First-principles data

Task: estimate the HSE06 hybrid DFT result for F on O's site in amorphous Al2O3 (mean over sites) (remark: this method failed its lab check; a learned potential made the glass; only 1 of 6 sites gave a value).
Answer: effective on-site correlation energy U at charge 0 -1.26 eV

Q: What does HSE06 hybrid DFT give for the point defect C_Si in glassy La18.18Si18.18O63.64 (averaged over sites) (remark: this method failed its lab check; a learned potential made the glass)?
A: The effective on-site correlation energy U at charge -1 is -1.86 eV.

Task: estimate the HSE06 hybrid DFT result for electrons trapped by the film itself in glassy Hf33.33O66.67 (averaged over sites) (remark: this method failed its lab check; a learned potential made the glass).
Answer: effective on-site correlation energy U at charge -1 -0.17 eV

Task: estimate the HSE06 hybrid DFT result for the point defect Cu_i in glassy Zn20Sn20O60 (averaged over sites) (remark: this method failed its lab check; a learned potential made the glass).
Answer: effective on-site correlation energy U at charge +2 2.00 eV

Q: What does HSE06 hybrid DFT give for the point defect N_i in glassy Y40O60 (averaged over sites) (remark: this method failed its lab check; a learned potential made the glass)?
A: The effective on-site correlation energy U at charge 0 is 0.43 eV, the effective on-site correlation energy U at charge -1 is 1.08 eV and the effective on-site correlation energy U at charge -2 is -0.80 eV.

Task: estimate the HSE06 hybrid DFT result for the point defect B_i in glassy Si42.86N57.14 (averaged over sites) (remark: this method failed its lab check in oxides; a learned potential made the glass).
Answer: effective on-site correlation energy U at charge +2 -0.69 eV